{"formula": "La2MnRh2", "sg": "Immm", "xc": "r²SCAN+SOC", "Rh orbital moment for magnetization along the c axis [μB]": 0.001}
{"formula": "Tc2MoHf", "sg": "Fm-3m", "xc": "DFT (r2SCAN)", "average volume per atom [Å^3/atom]": 16}
{"formula": "C16H10HgN4S4", "sg": "C2", "case": "at 3 GPa", "xc": "HSE06+D3", "computed VBM–CBM gap [eV]": 3.3}
{"formula": "CoTiSi", "sg": "P-62m", "case": "+1.2% uniaxial strain along [11-20]", "xc": "DFT (PBEsol)", "minimum optical phonon frequency ω_min at the Γ point (imaginary modes negative) [1/cm]": 97.22}
{"formula": "Sn2Ir2Ba", "sg": "P4/nmm", "xc": "DFT (r2SCAN)", "Ba 5p electron count per atom (filled states)": 6.0, "centroid of the occupied Ba 5p PDOS (EF = 0) [eV]": -13.25, "Ir 5d electron count per atom (filled states)": 8.3, "centroid of the occupied Ir 5d PDOS (EF = 0) [eV]": -2.44, "Sn 5s electron count per atom (filled states)": 1.5, "centroid of the occupied Sn 5s PDOS (EF = 0) [eV]": -7.82}
{"formula": "Ir9Ta2Hf", "sg": "P4/mmm", "xc": "DFT (r2SCAN)", "interband ε2 at 0.5 eV": 22, "interband ε2 at 0.75 eV": 22, "interband ε2 at 1 eV": 22, "interband ε2 at 1.25 eV": 40, "interband ε2 at 1.5 eV": 25, "interband ε2 at 2 eV": 21}
{"formula": "Pd9TiZr2", "sg": "P4/mmm", "xc": "DFT (r2SCAN)", "mean Bader effective charge QB of Zr [e]": 1.81, "mean Bader effective charge QB of Ti [e]": 1.55, "mean Bader effective charge QB of Pd [e]": -0.58}
{"formula": "Hf3Sn", "sg": "Pm-3m", "xc": "DFT (r2SCAN)", "interband ε2 at 0.5 eV": 65, "interband ε2 at 0.75 eV": 49, "interband ε2 at 1 eV": 43, "interband ε2 at 1.25 eV": 41, "interband ε2 at 1.5 eV": 30, "interband ε2 at 2 eV": 14}
{"formula": "AlCoCrB2", "sg": "Amm2", "xc": "DFT (r2SCAN)", "NN B–B separation [angstrom]": 1.74, "minimum Co–B interatomic distance [angstrom]": 2.14, "minimum Cr–B interatomic distance [angstrom]": 2.15, "minimum Al–B interatomic distance [angstrom]": 2.23}
{"formula": "Mg5ZnCl12", "sg": "C2/m", "xc": "r²SCAN+rVV10", "minimum Zn–Cl interatomic distance [angstrom]": 2.47, "minimum Mg–Cl interatomic distance [angstrom]": 2.49}
{"formula": "beta-MgAgSb", "sg": "P4/nmm", "xc": "r²SCAN+SOC", "remark": "The undoped crystal's own electrons and holes change the coefficient by 10 μV/K or more up to 10²¹ per cm³ at 300 K, up to 10²¹ at 600 K and up to 10²¹ at 900 K, and the second set's often at heavier doping and lower temperature too. Those values hang on the overlap, and on giving electrons and holes the same relaxation time. r2SCAN can close a real gap. HSE06 gives these bands no gap", "undoped Seebeck coefficient at room temperature [uV/K]": 7, "undoped Seebeck coefficient at 600 K [uV/K]": 13, "undoped Seebeck coefficient at 900 K [uV/K]": 15}
{"formula": "GeAsSe", "sg": "C2/m", "case": "P on the Se site (P_Se)", "xc": "r²SCAN+rVV10 with HSE06 band edges", "number of unpaired spins in charge state 0": 1, "number of unpaired spins in charge state -1": 0.00}
{"formula": "C2H8Cl3CuN", "sg": "C2/c", "xc": "hybrid DFT (HSE06)", "computed VBM–CBM gap [eV]": 2.9}
{"formula": "HgAsP", "sg": "P3m1", "case": "conduction-band electrons", "xc": "r²SCAN+SOC", "remark": "The undoped crystal's own electrons and holes change the coefficient by 10 μV/K or more up to 10¹⁸ per cm³ at 600 K and up to 10¹⁹ at 900 K, and the second set's often at heavier doping and lower temperature too. Those values hang on the gap, and on giving electrons and holes the same relaxation time. r2SCAN usually makes a gap too narrow. HSE06 gives these bands a gap of 0.61 eV", "highest power factor normalised by the relaxation time at room temperature [×10¹⁰ W/(m K² s)]": 17, "highest power factor normalised by the relaxation time at 600 K [×10¹⁰ W/(m K² s)]": 60, "highest power factor normalised by the relaxation time at 900 K [×10¹⁰ W/(m K² s)]": 120}
{"formula": "Ni5La2C3", "sg": "P4/mbm", "xc": "DFT (r2SCAN)", "average atomic basin volume of lanthanum from Bader analysis [Å3]": 20.0, "average atomic basin volume of nickel from Bader analysis [Å3]": 13.5, "average atomic basin volume of carbon from Bader analysis [Å3]": 10.1}
{"formula": "GaMg2BaSi", "sg": "I4mm", "xc": "DFT (r2SCAN)", "average atomic basin volume of barium from Bader analysis [Å3]": 27.9, "average atomic basin volume of magnesium from Bader analysis [Å3]": 8.6, "average atomic basin volume of gallium from Bader analysis [Å3]": 38.8, "average atomic basin volume of silicon from Bader analysis [Å3]": 40.1}